## ScRh2Pt2In3 [Cm]
DFT (r2SCAN) results
E<sub>mix</sub> (ref. ScRh<sub>4</sub>In<sub>3</sub> and ScPt<sub>4</sub>In<sub>3</sub>, both R-3m): 2.560 meV/atom